Computed values

When Nb4B2SnGe [P-6m2] is calculated with PET-MAD-S 1.6 (machine-learned potential), the atomic volume is 15.6 A^3/atom.